DFT results

Crystal, Space group, Functional, Remark, Result
rhombohedral La2MgNi9, "R3m, rhombohedral", r²SCAN, -, "cell volume (hexagonal axes, 36 atoms) 514.4 Å³; volume per atom 14.29 Å³"
rhombohedral PbSnI6, "R3, rhombohedral", r²SCAN+D3(BJ), -, "cell volume (hexagonal axes, 24 atoms) 1015 Å³; volume per atom 42.30 Å³"
orthorhombic Ti6N, "Cmmm, orthorhombic", HSE, -, cell volume (Z = 2) 210.5 Å³
bcc TeF6, -, r²SCAN, -, cell volume 267.8 Å³; number of atoms in the cell 14
trigonal HfTa3C2N2, "P3m1, trigonal", GGA-PBE, -, cell volume 93.66 Å³; number of atoms in the cell 8; volume per atom 11.71 Å³
rhombohedral Cs3SbF6, "R3, rhombohedral", r²SCAN, -, cell volume (hexagonal axes) 705.4 Å³; number of formula units Z 3; volume per atom 23.51 Å³
hexagonal AgCuGa2O4, "P-6m2, hexagonal", r²SCAN, -, cell volume 91.44 Å³; number of formula units Z 1
wurtzite GaN, -, GGA-PBEsol, -, cell volume (4 atoms) 45.43 Å³
Ba2Fe2O7, R3m, r²SCAN, -, "cell volume (hexagonal axes, Z = 6) 1048 Å³"
orthorhombic Hf2TaNbGe2, "Immm, orthorhombic", HSE, -, cell volume 218.8 Å³; number of atoms in the cell 12
rock-salt HfN, "Fm-3m, cubic", GGA-PBE, -, cell volume 92.55 Å³; number of atoms in the cell 8
Au2AgZn, P4/mmm, GGA-PBEsol, -, cell volume 64.18 Å³; number of formula units Z 1; volume per atom 16.05 Å³
triclinic Al2Ga2PAs2Sb, "P1, triclinic", optB88-vdW, -, cell volume (8 atoms) 198.5 Å³
orthorhombic Sc6Cu4AlIn, "Fmmm, orthorhombic", GGA-PBEsol, doubtful: it relaxed to a cell whose proportions differ from the given one's by over 8%, cell volume 857.8 Å³; number of formula units Z 4; volume per atom 17.87 Å³
tetragonal LuCoC2, "P4/nmm, tetragonal", r²SCAN+rVV10, -, cell volume 84.58 Å³; number of formula units Z 2
kesterite-type Cu2ZnSiTe4, -, r²SCAN+rVV10, -, cell volume (Z = 2) 418.7 Å³; volume per atom 26.17 Å³
Ga4AlSb3As2, Imm2, GGA-PBE, -, cell volume (20 atoms) 548.4 Å³; volume per atom 27.42 Å³
layered hexagonal AlN, -, rSCAN, -, cell volume 38.87 Å³; number of atoms in the cell 4
monoclinic K3SmAs2S8, "C2/c, monoclinic", BLYP, -, cell volume 1797 Å³; number of atoms in the cell 56; volume per atom 32.09 Å³
trigonal Hg2CdSeTe2, "P3m1, trigonal", Stillinger-Weber (force field), -, cell volume 190.0 Å³; number of formula units Z 1
monoclinic Zr4Li, "C2/m, monoclinic", PET-OMat-S (machine-learned potential), -, cell volume (10 atoms) 214.5 Å³
trigonal Sn3Pb3Si2, "P3m1, trigonal", GGA-PBE, -, cell volume 277.0 Å³; number of formula units Z 1; volume per atom 34.62 Å³
tetragonal YHfSb, "I4/mmm, tetragonal", HSE12s, -, cell volume (12 atoms) 300.0 Å³
monoclinic As2TeSeS, "P21/m, monoclinic", optB86b-vdW, -, cell volume 523.8 Å³; number of atoms in the cell 20
cubic GdS, "Fm-3m, cubic", GGA-PBEsol, not the ground state, cell volume (8 atoms) 168.5 Å³
Bi2S2Se, R-3m, HSE06+D3, -, "cell volume (hexagonal axes, Z = 3) 410.7 Å³"
rhombohedral Bi2ScInO6, "R3, rhombohedral", r²SCAN, -, cell volume (hexagonal axes) 424.2 Å³; number of atoms in the cell 30
hexagonal NaTl3, "P63/mmc, hexagonal", r²SCAN, -, cell volume 225.5 Å³; number of formula units Z 2
orthorhombic InGa3Al2P6, "Pmm2, orthorhombic", GFN1-xTB (tight binding), -, cell volume 270.5 Å³; number of atoms in the cell 12
orthorhombic Sn3GeC4, "Amm2, orthorhombic", r²SCAN, -, cell volume 251.6 Å³; number of formula units Z 2
CuBC4N4, P-43m, TPSS, -, cell volume (10 atoms) 161.4 Å³
trigonal Ga2Al4AsPSb4, "P3m1, trigonal", GGA-PBE, -, cell volume 328.2 Å³; number of formula units Z 1